crystal & symmetry & functional & remark & highest-frequency Γ mode without LO–TO splitting [1/cm] \\
\hline
trigonal LaGa2Si2 & P-3m1 & SevenNet-0 (machine-learned potential) & without LO-TO splitting & 285 \\
rhombohedral ZnInAsTe & R3m & r2SCAN+rVV10 & without LO-TO splitting & 229 \\